Computed values

| crystal | space group | system | functional | net spin moment of the cell [μB] | largest spin moment on one atom [μB] |
|---|---|---|---|---|---|
| Mg1 O6 Si1 Y2 | R-3 | neutral vacant Si site (VSi), supercell of 40 atoms | r2SCAN | 4 | 0.530 |